Computed values

LDA run on gamma-AgI finished: unit cell volume (8 atoms) = 255.7 Å³, volume per atom = 31.96 Å³
rev-vdW-DF2 run on monoclinic ordered BCl0.5Br2.5 [Pm] finished: unit cell volume = 239.1 Å³, number of atoms in the cell = 8